Crystal & Space group & Method & Result \\
\hline
ZrTaSi₂ & R-3m, no. 166 & r²SCAN & conventional cell volume (hexagonal axes) 218.3 Å³; number of formula units Z 3 \\
AlCa₃Sb₃ & Pnma, no. 62 & r²SCAN & conventional cell volume (28 atoms) 832.2 Å³ \\